Calculated properties

We ran r²SCAN+SOC on hole-type charge carriers in Ga4Sb3As (I-42m) (remark: The undoped crystal's own electrons and holes change the coefficient by 10 μV/K or more up to 10¹⁸ per cm³ at 600 K and up to 10¹⁹ at 900 K, and the second set's often at heavier doping and lower temperature too. Those values, of which some even have their sign reversed, hang on the gap, and on giving electrons and holes the same relaxation time. r2SCAN usually makes a gap too narrow. HSE06 gives these bands a gap of 0.73 eV) and found that its thermopower S with 1e+18 carriers/cm³ at 900 K is -88 μV/K, its thermopower S with 1e+19 carriers/cm³ at 900 K is 259 μV/K, its thermopower S with 1e+20 carriers/cm³ at 900 K is 190 μV/K and its thermopower S with 1e+21 carriers/cm³ at 900 K is 80 μV/K. We ran HSE06+SOC on electrons in Ag3Ga3SiSe8 (P-4) and found that its thermopower S with 1e+18 carriers/cm³ at 900 K is -415 μV/K, its thermopower S with 1e+19 carriers/cm³ at 900 K is -224 μV/K and its thermopower S with 1e+20 carriers/cm³ at 900 K is -81 μV/K. When hole-type charge carriers in Ba4Hf3S10 (I4/mmm) is calculated with HSE06+SOC, the thermopower S with 1e+18 carriers/cm³ at 900 K is 762 μV/K, the thermopower S with 1e+19 carriers/cm³ at 900 K is 569 μV/K, the thermopower S with 1e+20 carriers/cm³ at 900 K is 371 μV/K and the thermopower S with 1e+21 carriers/cm³ at 900 K is 175 μV/K. We ran HSE06+SOC on hole-type charge carriers in InGeS3 (P-31m) and found that its thermopower S with 1e+18 carriers/cm³ at 900 K is 737 μV/K, its thermopower S with 1e+19 carriers/cm³ at 900 K is 539 μV/K, its thermopower S with 1e+20 carriers/cm³ at 900 K is 340 μV/K and its thermopower S with 1e+21 carriers/cm³ at 900 K is 144 μV/K. We ran HSE06 on holes in TmP (Fm-3m) and found that its thermopower S with 1e+18 carriers/cm³ at 900 K is -15 μV/K, its thermopower S with 1e+19 carriers/cm³ at 900 K is -14 μV/K, its thermopower S with 1e+20 carriers/cm³ at 900 K is -9 μV/K and its thermopower S with 1e+21 carriers/cm³ at 900 K is 37 μV/K. We ran r²SCAN+SOC on holes in FeGa3 (P42/mnm) (remark: The undoped crystal's own electrons and holes change the coefficient by 10 μV/K or more up to 10¹⁹ per cm³ at 600 K and up to 10²⁰ at 900 K, and the second set's often at heavier doping and lower temperature too. Those values, of which some even have their sign reversed, hang on the gap, and on giving electrons and holes the same relaxation time. HSE06 gives these bands a gap of 0.94 eV) and found that its thermopower S with 1e+18 carriers/cm³ at 900 K is -40 μV/K, its thermopower S with 1e+19 carriers/cm³ at 900 K is 42 μV/K, its thermopower S with 1e+20 carriers/cm³ at 900 K is 329 μV/K and its thermopower S with 1e+21 carriers/cm³ at 900 K is 198 μV/K. When electrons in YBiO4 (C2/c) is calculated with r²SCAN+SOC, the thermopower S with 1e+18 carriers/cm³ at 900 K is -518 μV/K, the thermopower S with 1e+19 carriers/cm³ at 900 K is -324 μV/K and the thermopower S with 1e+20 carriers/cm³ at 900 K is -148 μV/K. When hole-type charge carriers in HoOCl (P4/nmm) is calculated with r²SCAN+SOC, the thermopower S with 1e+18 carriers/cm³ at 900 K is 846 μV/K, the thermopower S with 1e+19 carriers/cm³ at 900 K is 648 μV/K, the thermopower S with 1e+20 carriers/cm³ at 900 K is 451 μV/K and the thermopower S with 1e+21 carriers/cm³ at 900 K is 261 μV/K. We ran r²SCAN+SOC on hole-type charge carriers in BaCaSi (Pnma) (remark: The undoped crystal's own electrons and holes change the coefficient by 10 μV/K or more up to 10¹⁹ per cm³ at 600 K and up to 10²⁰ at 900 K, and the second set's often at heavier doping and lower temperature too. Those values, of which some even have their sign reversed, hang on the gap, and on giving electrons and holes the same relaxation time. r2SCAN usually makes a gap too narrow. HSE06 gives these bands a gap of 0.68 eV) and found that its thermopower S with 1e+18 carriers/cm³ at 900 K is -162 μV/K, its thermopower S with 1e+20 carriers/cm³ at 900 K is 311 μV/K and its thermopower S with 1e+21 carriers/cm³ at 900 K is 161 μV/K. When CB electrons in BaSi(PO4)2 (C2/m) is calculated with HSE06+SOC, the thermopower S with 1e+18 carriers/cm³ at 900 K is -554 μV/K, the thermopower S with 1e+19 carriers/cm³ at 900 K is -357 μV/K, the thermopower S with 1e+20 carriers/cm³ at 900 K is -172 μV/K and the thermopower S with 1e+21 carriers/cm³ at 900 K is -54 μV/K. When CB electrons in NaNbS2 (P6_3/mmc) is calculated with HSE06+SOC, the thermopower S with 1e+18 carriers/cm³ at 900 K is -707 μV/K, the thermopower S with 1e+19 carriers/cm³ at 900 K is -536 μV/K, the thermopower S with 1e+20 carriers/cm³ at 900 K is -340 μV/K and the thermopower S with 1e+21 carriers/cm³ at 900 K is -154 μV/K. When holes in Ga7AlP8 (F-43m) is calculated with r²SCAN+SOC, the thermopower S with 1e+18 carriers/cm³ at 900 K is 685 μV/K, the thermopower S with 1e+19 carriers/cm³ at 900 K is 487 μV/K, the thermopower S with 1e+20 carriers/cm³ at 900 K is 292 μV/K and the thermopower S with 1e+21 carriers/cm³ at 900 K is 117 μV/K. When CB electrons in LaTiTaO6 (C2) is calculated with r²SCAN+SOC (remark: The electrons are so heavy that they may hop rather than move in bands, which the calculation assumes), the thermopower S with 1e+18 carriers/cm³ at 900 K is -852 μV/K, the thermopower S with 1e+19 carriers/cm³ at 900 K is -654 μV/K, the thermopower S with 1e+20 carriers/cm³ at 900 K is -455 μV/K and the thermopower S with 1e+21 carriers/cm³ at 900 K is -258 μV/K. We ran r²SCAN+SOC on CB electrons in LaZnPO (P4/nmm) (remark: The undoped crystal's own electrons and holes change the coefficient by 10 μV/K or more up to 10¹⁸ per cm³ at 900 K, and the second set's often at heavier doping and lower temperature too. Those values hang on the gap, and on giving electrons and holes the same relaxation time. r2SCAN usually makes a gap too narrow. HSE06 gives these bands a gap of 1.40 eV) and found that its thermopower S with 1e+18 carriers/cm³ at 900 K is -461 μV/K, its thermopower S with 1e+19 carriers/cm³ at 900 K is -311 μV/K and its thermopower S with 1e+20 carriers/cm³ at 900 K is -136 μV/K. When hole-type charge carriers in monoclinic K2SnCl6 is calculated with r²SCAN+SOC, the thermopower S with 1e+18 carriers/cm³ at 900 K is 839 μV/K, the thermopower S with 1e+19 carriers/cm³ at 900 K is 641 μV/K, the thermopower S with 1e+20 carriers/cm³ at 900 K is 443 μV/K and the thermopower S with 1e+21 carriers/cm³ at 900 K is 246 μV/K. We ran HSE06+SOC on hole-type charge carriers in Cs2Hg3S4 (Ibam) (remark: The holes are so heavy that they may hop rather than move in bands, which the calculation assumes) and found that its thermopower S with 1e+18 carriers/cm³ at 900 K is 848 μV/K, its thermopower S with 1e+19 carriers/cm³ at 900 K is 650 μV/K, its thermopower S with 1e+20 carriers/cm³ at 900 K is 451 μV/K and its thermopower S with 1e+21 carriers/cm³ at 900 K is 255 μV/K.